Simulation summary

Crystal & Symmetry & Method & Result \\
\hline
rhombohedral Mg$_{9}$Si$_{5}$ & #167 & r2SCAN & electrons per atom (filled shells, Si 3p) 4.3; band centre from the valence band top (filled shells, Si 3p) -2.50 eV \\
cubic Pd$_{2}$Mg$_{3}$Sc & #227 & r2SCAN & electrons per atom (filled shells, Sc 3d) 1.9; band centre from the Fermi level (filled shells, Sc 3d) -2.29 eV; electrons per atom (filled shells, Pd 4d) 9.5; band centre from the Fermi level (filled shells, Pd 4d) -3.45 eV \\